First-principles data

vdW-DF3-opt1 gives Ca2PdGa3Al4 [P-4m2] a volume of the conventional unit cell of 191.4 Å³ and a number of formula units Z of 1. r2SCAN gives Zr12Si8SeS3 [Pmmn] a conventional cell volume of 861.1 Å³ and a number of formula units Z of 2.